Computed values

rev-vdW-DF2 predicts that monoclinic MnI2 (space group No. 12) ([010] axis strained uniaxially by -1.6%) has a hole mass (harmonic mean over directions) of 0.633 m_e, a largest spin moment on one atom of 4.289 μB, an energy relative to the unstrained cell of 1.234 meV/atom and a uniaxial stress, positive in tension of -0.752 GPa. In experiments on unstrained MnI2 (hexagonal, P-3m1), the ordered moment is 4.6 μB (for Mn, neutron diffraction).

rev-vdW-DF2 gives hexagonal BP (space group No. 187) (remark: doubtful) a hole mass (harmonic mean over directions) of 0.324 m_e.